Simulation summary

[r²SCAN] AgMgAsS4 (I-4, no. 82): cell volume = 316.7 Å³, number of formula units Z = 2
[MACE-MPA-0 (machine-learned potential)] In (I41/amd): unit-cell volume (4 atoms) = 112.8 Å³
[PBEsol] ScAuCuGa (F-43m, no. 216): cell volume = 253.3 Å³, number of formula units Z = 4
[r2SCAN+rVV10] Mg5(OH)10·18H2O (P1, no. 1): conventional cell volume (Z = 1) = 600.4 Å³
[LDA] YRh (P6_3/mmc, no. 194): unit cell volume = 83.91 Å³, number of atoms in the cell = 4, volume per atom = 20.98 Å³
[r²SCAN] Ru2FeNiAl4 (P4mm): cell volume (Z = 1) = 102.2 Å³
[HSE06] NbMoSi (Fmmm, no. 69): cell volume = 362.8 Å³, number of atoms in the cell = 24
[HSE12] NbCoPdSi2 (I-4m2, no. 119) (remark: doubtful): volume of the unit cell = 141.3 Å³, number of atoms in the cell = 10
[r2SCAN+rVV10] ZrNb2CN2 (Imm2): cell volume = 136.2 Å³, number of formula units Z = 2
[r2SCAN+D3(BJ)+SOC] BaCaSb (P4/nmm, no. 129): unit cell volume = 218.5 Å³, number of formula units Z = 2, volume per atom = 36.42 Å³
[r²SCAN] double perovskite Ba2YReO6: unit cell volume = 589.2 Å³, number of formula units Z = 4, volume per atom = 14.73 Å³
[PBEsol] TaWMo2As4 (Pmm2, no. 25): conventional cell volume = 129.0 Å³, number of formula units Z = 1
[r2SCAN+U] LiMnF4 (P1, no. 1): unit cell volume = 345.2 Å³, number of formula units Z = 3
[PBE] Pt2Al3 (P-3m1, no. 164): unit cell volume = 81.42 Å³, number of formula units Z = 1
[r2SCAN+U] Rb2Fe(SO4)F2 (P2_1, no. 4): conventional cell volume (Z = 2) = 350.0 Å³
[r²SCAN] Ca3SnGe2Te6 (P1): volume of the unit cell = 381.9 Å³, number of atoms in the cell = 12
[r2SCAN+D3(BJ)] GaB7N8 (Imm2, no. 44): unit cell volume (Z = 2) = 311.3 Å³
[r²SCAN] Zr5Sn (P-62m, no. 189): volume of the unit cell = 137.5 Å³, number of formula units Z = 1
[PET-OMat-S (machine-learned potential)] Co4HfZrSi4 (P4/mmm, no. 123): unit cell volume = 134.6 Å³, number of atoms in the cell = 10, volume per atom = 13.46 Å³
[PBEsol] InBSeF4 (F-43m, no. 216): unit cell volume = 379.0 Å³, number of atoms in the cell = 28, volume per atom = 13.54 Å³
[PBEsol] CdTiO3 (R32, no. 155): unit cell volume (hexagonal axes) = 353.5 Å³, number of atoms in the cell = 30
[r²SCAN] coesite (SiO2) (C2/c, no. 15): conventional cell volume = 550.1 Å³, number of atoms in the cell = 48
[PET-MAD-S 1.6 (machine-learned potential)] CaRh3GaGe (P-6m2, no. 187): conventional cell volume = 102.7 Å³, number of formula units Z = 1
[r²SCAN] Mn2Pd3Pt3 (Pmmm): unit-cell volume (8 atoms) = 119.1 Å³
[r²SCAN] AlSnTaO6 (P4_2nm, no. 102): unit cell volume = 195.3 Å³, number of formula units Z = 2, volume per atom = 10.85 Å³
[PET-OMAD-S (machine-learned potential)] Al2Mo (Fmmm, no. 69): cell volume = 183.1 Å³, number of atoms in the cell = 12
[r2SCAN+rVV10] Tl4CdTe3 (I4/mcm, no. 140): volume of the unit cell (32 atoms) = 979.2 Å³
[r2SCAN+rVV10] C10H4O4Pb (P-1, no. 2): volume of the unit cell = 875.5 Å³, number of formula units Z = 4, volume per atom = 11.52 Å³
[r²SCAN] LuTi2Ga4 (I4/mmm, no. 139): unit cell volume = 241.5 Å³, number of atoms in the cell = 14, volume per atom = 17.25 Å³
[PBEsol] TaW (P4/nmm, no. 129): volume of the unit cell = 66.20 Å³, number of atoms in the cell = 4, volume per atom = 16.55 Å³
[r²SCAN] Li3MgAg6 (P4mm, no. 99): unit-cell volume (10 atoms) = 164.4 Å³, volume per atom = 16.44 Å³
[r²SCAN] Zr2As2O (C2/m, no. 12): volume of the conventional unit cell = 400.3 Å³, number of formula units Z = 4